Calculated properties

r2SCAN gives CaPb2AuO6 (Cmmm, no. 65) a net magnetic moment of 0.00 μB per formula unit. r2SCAN predicts that LaZnAl (P63mc, no. 186) has a net magnetic moment of 0.00 μB per formula unit.